First-principles data

## potassium lithium vanadium oxide (KLi₂VO₄) (I4̄2m)
SevenNet-l3i5 (machine-learned potential) results
volume of the conventional unit cell (16 atoms): 211.3 Å³

## Ta5NbSi4 (P4/m)
MS-B86bl results
unit-cell volume (10 atoms): 156.3 Å³

## chalcopyrite lithium gallium telluride (I4̄2d)
PBEsol results
cell volume V: 469.7 Å³
number of atoms in the cell: 16

## MgSc3In (Cmcm)
PBEsol results
conventional cell volume: 446.2 Å³
number of atoms in the cell: 20

## fcc gold
EAM (force field) results
unit cell volume (4 atoms): 67.43 Å³

## wulfenite (PbMoO4) (I41/a)
PBEsol results
volume of the conventional unit cell: 352.6 Å³
number of formula units Z: 4

## lithium copper titanium selenide (LiCu₃TiSe₄) (P4̄3m)
HSE06 results
unit-cell volume: 190.4 Å³
number of atoms in the cell: 9
volume per atom: 21.15 Å³

## Cu6TaVTe8 (P-4m2)
r2SCAN results
volume of the unit cell: 418.2 Å³
number of atoms in the cell: 16

## potassium mercury gallium sulfide (KHg₂GaS₄) (I222)
r2SCAN+rVV10 results
unit cell volume (Z = 2): 404.2 Å³
volume per atom: 25.26 Å³

## cubic perovskite barium plumbate
SevenNet-l3i5 (machine-learned potential) results
cell volume V: 82.74 Å³
number of formula units Z: 1

## SmNbO₄ (samarium niobate) (P2/c)
r2SCAN results
unit cell volume (Z = 2): 153.7 Å³

## ordered Na₀.₅Li₀.₅BeF₃ (C2/c)
r2SCAN results
cell volume: 391.2 Å³
number of atoms in the cell: 40
volume per atom: 9.780 Å³

## cubic BTO (Pm3̄m)
PBE results
volume of the conventional unit cell (5 atoms): 64.77 Å³

## NaLiTa2O6 (Pmm2)
PBEsol results
unit cell volume: 123.4 Å³
number of formula units Z: 1

## intermetallic ZrPtCu₂ (Cmcm)
SOGGA results
unit cell volume: 239.4 Å³
number of atoms in the cell: 16
volume per atom: 14.96 Å³

## Li2Ni3O6 (C2/m)
r2SCAN results
unit cell volume: 197.6 Å³
number of formula units Z: 2